Simulation summary

When hexagonal CdTi4C2P (P-6m2) is calculated with DFT-PBEsol, the min. optical phonon freq. at Γ (imag. as negative) is 76.97 cm-1, the phonon resistivity ρ_ph perpendicular to c at T = 300 K is 21.46 μΩ-cm, the c-axis ρ_e-ph at 300 K is 96.20 μΩ-cm, the e-ph coupling constant is 0.411 and the electronic mean free path at T = 300 K is 4.536 nm.